| crystal | symmetry | method | result |
|---|---|---|---|
| Mn2Fe4CoNi5 | Pmm2 | PET-OMat-S (machine-learned potential) | unit cell volume 133.0 Å³; number of formula units Z 1 |
| ZnIn2Te2Se2 | #5 | GGA-PBEsol | volume of the conventional unit cell 417.3 Å³; number of formula units Z 2 |
| HgZn5Se4Te2 | #157 | GGA-PBEsol | cell volume V (12 atoms) 302.4 Å³; volume per atom 25.20 Å³ |
| monoclinic FePO4 | P21/c | r²SCAN+U | volume of the conventional unit cell 332.4 Å³; number of formula units Z 4; volume per atom 13.85 Å³ |